Simulation summary

Formula & Space group & Case & Functional & Remark & Result \\
\hline
Rb2NiMnS4 & Fddd & - & r²SCAN+rVV10 & - & distance to the convex hull 54 meV/atom; atomization energy per atom 3.77 eV atom⁻¹; DOS at E_F 0.35 per eV per atom; unrenormalized Sommerfeld coefficient γ_0 6.56 mJ/(mol K²); calculated density 3.37 g/cm3 \\
Ag3GeSe2S2 & C2 & - & r2SCAN & - & distance to the convex hull 41 meV/atom; atomization energy per atom 3.14 eV atom⁻¹; DOS at E_F 0.91 per eV per atom; unrenormalized Sommerfeld coefficient γ_0 17.12 mJ/(mol K²); calculated density 5.36 g/cm3 \\
V-W-Mo compound V3WMo & C2/m, no. 12 & - & r2SCAN & - & distance to the convex hull 10 meV/atom; atomization energy per atom 5.61 eV atom⁻¹; DOS at E_F 1.01 per eV per atom; unrenormalized Sommerfeld coefficient γ_0 11.95 mJ/(mol K²); calculated density 10.14 g/cm3; E_form (SOC) -0.082 eV atom⁻¹ \\
VRuFe4 & F-43m & - & PBEsol+DMFT & - & Sommerfeld constant 117.60 mJ/(mol K²) \\
B2AsP & P-4m2 & - & r²SCAN, quasi-harmonic to first order, at constant pressure, with the electrons' part, if any & - & heat capacity at constant pressure at 300 K (r2SCAN) 64.0 J/(mol K) \\
titanium aluminum oxide (TiAlO3) & R-3, no. 148 & ε_biax = +1.5% in the (0001) plane, all other strains zero & PBEsol+DMFT & - & Sommerfeld constant 27.265 mJ/(mol K²) \\
titanium sulfide (Ti5S8) & Pm, no. 6 & - & r²SCAN+rVV10 & - & distance to the convex hull 41 meV/atom; atomization energy per atom 5.38 eV atom⁻¹; DOS at E_F 0.47 per eV per atom; unrenormalized Sommerfeld coefficient γ_0 14.3 mJ/(mol K²); calculated density 3.51 g/cm3 \\
CaCo2AsN & Cmcm, no. 63 & - & r2SCAN & - & distance to the convex hull 0.0 meV/atom; atomization energy per atom 4.42 eV atom⁻¹; DOS at E_F 0.60 per eV per atom; unrenormalized Sommerfeld coefficient γ_0 7.10 mJ/(mol K²); calculated density 6.02 g/cm3 \\
ZrTiGe2O8 & Immm, no. 71 & - & r2SCAN & - & lowest optical phonon frequency at Γ (imaginary shown as negative) 68.59 1/cm; average linear CTE at 300 K 4.687 ×10⁻⁶ K⁻¹; thermodynamic Grüneisen parameter γ_th at 300 K 1.129; C_p at 300 K 217.9 J/(mol K); entropy S at T = 298.15 K 187.0 J/(mol K) \\
Er-Pt-Sn compound ErPtSn & P-62m, no. 189 & - & r2SCAN & 4f levels left out & distance to the convex hull 0.0 meV/atom; DOS at E_F 0.29 per eV per atom; unrenormalized Sommerfeld coefficient γ_0 2.01 mJ/(mol K²); calculated density 12.59 g/cm3; E_form (SOC) -1.176 eV atom⁻¹ \\
TaCoRhZn & F-43m & - & r2SCAN & - & distance to the convex hull 27 meV/atom; atomization energy per atom 5.31 eV atom⁻¹; DOS at E_F 0.34 per eV per atom; unrenormalized Sommerfeld coefficient γ_0 3.16 mJ/(mol K²); calculated density 12.23 g/cm3; E_form (SOC) -0.410 eV atom⁻¹ \\
Ti3PtN & R-3c & - & r2SCAN & - & distance to the convex hull 0.0 meV/atom; atomization energy per atom 6.26 eV atom⁻¹; DOS at E_F 0.54 per eV per atom; unrenormalized Sommerfeld coefficient γ_0 6.35 mJ/(mol K²); calculated density 8.60 g/cm3; E_form (SOC) -1.360 eV atom⁻¹ \\